Simulation summary

We ran PET-OMat-S (machine-learned potential) on InSb2 (P6/mmm) and found that its cell volume (3 atoms) is 85.93 Å³. We ran GFN1-xTB (tight binding) on Ga3AlN4 (Cm) and found that its cell volume is 204.8 Å³ and its number of atoms in the cell is 16. When HfNbCrN3 (C2/m) is calculated with HISS (remark: not the ground state), the cell volume (Z = 4) is 256.7 Å³ and the volume per atom is 10.70 Å³. When Cs3MgF5 (I4/mcm) is calculated with r²SCAN, the cell volume is 801.4 Å³ and the number of atoms in the cell is 36. We ran GGA-PBE on LuBiTeO6 (P21212) and found that its cell volume (18 atoms) is 262.6 Å³. When BaPbSrCaTe4 (P2/m) is calculated with MACE-MPA-0 (machine-learned potential), the cell volume is 301.4 Å³ and the number of formula units Z is 1. We ran r2SCAN+rVV10 on Ca2Zn5Ge3 (Ibam) and found that its cell volume (Z = 4) is 735.2 Å³ and its volume per atom is 18.38 Å³. When Zn2SSe (Cm) is calculated with GGA-PBE, the cell volume (8 atoms) is 174.9 Å³. When Mg2Zn11 (Pm-3) is calculated with r²SCAN, the cell volume is 592.4 Å³ and the number of formula units Z is 3. We ran r²SCAN on CsRb2Sn2F7 (C2/m) and found that its cell volume (24 atoms) is 548.9 Å³. We ran r²SCAN on CoPd3 (P4/mmm) and found that its cell volume is 56.28 Å³, its number of atoms in the cell is 4 and its volume per atom is 14.07 Å³. We ran vdW-DF-cx on CdZnO2 (P3m1) and found that its cell volume is 166.7 Å³, its number of formula units Z is 3 and its volume per atom is 13.89 Å³. We ran PET-OMat-S+D3(BJ) (machine-learned potential) on LiMg6GaO8 (P4/mmm) and found that its cell volume (16 atoms) is 148.1 Å³. We ran r²SCAN on ScTi2TaC4 (R-3m) and found that its cell volume (hexagonal axes, Z = 3) is 263.5 Å³. We ran PET-OMat-S (machine-learned potential) on trivanadium silicide (V3Si) (P63/mmc) and found that its cell volume is 105.7 Å³, its number of formula units Z is 2 and its volume per atom is 13.21 Å³. When SrCuPuS4 (P21/m) is calculated with r²SCAN, the cell volume is 298.8 Å³ and the number of formula units Z is 2. We ran GGA-PBEsol on CdAl4As4Se (R3m) and found that its cell volume (hexagonal axes) is 711.3 Å³ and its number of atoms in the cell is 30. When Co3P (Pnma) is calculated with r²SCAN, the cell volume (Z = 4) is 172.6 Å³. We ran r²SCAN on Sc2TiGeO7 (Cm) and found that its cell volume (22 atoms) is 283.0 Å³. We ran r²SCAN on LiBa2Ge3 (P6/mmm) and found that its cell volume is 336.5 Å³ and its number of atoms in the cell is 12. We ran r²SCAN on cubic hafnium molybdate (P213) and found that its cell volume (44 atoms) is 767.8 Å³. When Cd4Hg2SeSTe4 (C2) is calculated with PET-OMat-S (machine-learned potential), the cell volume (Z = 2) is 807.7 Å³ and the volume per atom is 33.66 Å³. When Cu2ZnPbSe4 (I-42m) is calculated with vdW-DF-cx, the cell volume (Z = 2) is 393.2 Å³. We ran r2SCAN+D3(BJ) on Ag2SnTiS4 (Pmn21) and found that its cell volume is 371.4 Å³, its number of atoms in the cell is 16 and its volume per atom is 23.21 Å³. When Zr3Fe2Zn3 (P-62m) is calculated with r²SCAN, the cell volume (Z = 1) is 136.8 Å³ and the volume per atom is 17.10 Å³. We ran PBE+D3(BJ) on Ga4TeSeS2 (P3m1) and found that its cell volume is 194.3 Å³ and its number of atoms in the cell is 8. We ran r²SCAN on Mg2CdZnSe3S (Cm) and found that its cell volume is 401.9 Å³ and its number of formula units Z is 2. When TiIrAuCu (Pmmm) is calculated with SOGGA11, the cell volume (4 atoms) is 59.77 Å³ and the volume per atom is 14.94 Å³. When BaB2S4 (I422) is calculated with r2SCAN+rVV10, the cell volume is 296.2 Å³ and the number of formula units Z is 2. When TlSbTeO6 (P312) is calculated with GGA-PBEsol, the cell volume (Z = 1) is 149.7 Å³. When HfIrRhIn (I-4m2) is calculated with HSE12s, the cell volume (8 atoms) is 132.8 Å³. We ran r²SCAN on Lu2NiPd (P4/mmm) and found that its cell volume is 74.96 Å³ and its number of formula units Z is 1.